Simulation summary

Compound & Space group & System & Method & Remark & Result \\
\hline
ZnHfO$_{3}$ & R3c, no. 161 & - & DFT-HSE06 & - & theoretical minimum direct band gap 5.381 eV \\
CaZnOTe & P63mc & - & DFT-PBEsol & - & directionally averaged hole effective mass (harmonic mean) 0.295 m0; G$_{Hill}$ 26.53 GPa; Young's modulus E in the Hill approximation 68.54 GPa; second-order elastic constant C$_{11}$ 107.9 GPa; second-order elastic constant C$_{12}$ 47.54 GPa \\
Nb$_{3}$Co$_{2}$Cu & P$\bar{3}$m1, no. 164 & ε_[11$\bar{2}$0] = -1%, uniaxial & MACE-MPA-0 (machine-learned potential) & without LO-TO splitting & highest Γ-point phonon frequency 247 1/cm \\
RaRuO$_{3}$ & Pm$\bar{3}$m, no. 221 & - & DFT-r2SCAN & - & magnetic moment per atom 0.46 μB/atom \\
Sn3PS4F3 & R3 & - & r²SCAN+SOC & - & magnitude of the valence-band spin splitting 31 meV; energy separation of the spin-split conduction bands 7 meV; spin-splitting strength α in the conduction band 0.10 eV Å \\
OsOBrCl & Imm2 & - & DFT-HSE06 & - & theoretical direct gap E$_{g}$^dir 1.87 eV \\
CdGa$_{2}$SeS$_{3}$ & P1, no. 1 & - & r²SCAN shifted to the HSE06 gap & - & static refractive index n(0) 2.37; electronic part of the relative permittivity (ε$_{el}$) 5.61; n(589 nm) 2.50; Δn (long-wavelength limit) 0.026; 589 nm birefringence 0.029; V$_{d}$ 14 \\
Cs$_{2}$PdSb$_{2}$ & Cmcm, no. 63 & - & r²SCAN+SOC & - & r2SCAN gap with SOC 0.94 eV \\
SnNb(PO$_{4}$)$_{3}$ (01$\bar{1}$2) & R3c, no. 161 & - & DFT-r2SCAN & may be polar & surface energy per unit area 1.02 J/m^2 \\
CaScPt & P4/nmm & - & DFT-r2SCAN & - & formation energy per atom -0.93 eV/atom \\
FeRh$_{4}$ZnAl$_{2}$ & P4/mmm, no. 123 & - & DFT-r2SCAN & - & interband part of Im ε(ω) at a photon energy of 3 eV 18; interband part of Im ε(ω) at a photon energy of 5 eV 5.2 \\
P21/c As2S3(010) on R3m InGaZnO4(11-20) & - & - & r²SCAN+rVV10 & - & interfacial work of separation 0.512 J/m^2; shortest interatomic distance across the interface 1.77 Å; interface dipole 0.442 eV \\